{"formula": "KYFeCl6", "sg": "P312", "xc": "PBEsol+SOC", "remark": "another spin order may be lower", "net magnetic moment [μB/formula unit]": 4.00}
{"formula": "Hf6OsGa2", "sg": "P-62m", "xc": "DFT (r2SCAN)", "net magnetic moment [μB/formula unit]": 0.00}
{"formula": "stranskiite (CuZn2(AsO4)2)", "xc": "DFT (r2SCAN)", "net magnetic moment [μB/formula unit]": 0.00}
{"formula": "Mn3P2", "sg": "P42/nmc", "xc": "DFT (r2SCAN)", "net magnetic moment [μB/formula unit]": 0.00}
{"formula": "Mg14AlBi", "sg": "P-6m2", "xc": "DFT (r2SCAN)", "net magnetic moment [μB/formula unit]": 0.00}
{"formula": "TbAgSe2", "sg": "P212121", "xc": "DFT (r2SCAN)", "remark": "4f moments left out", "net magnetic moment [μB/formula unit]": 0.00}
{"formula": "Cu5Au4Ga", "sg": "P-1", "xc": "DFT (r2SCAN)", "net magnetic moment [μB/formula unit]": 0.00}
{"formula": "ZnAl2Si2", "sg": "Cmcm", "xc": "DFT (r2SCAN)", "net magnetic moment [μB/formula unit]": 0.00}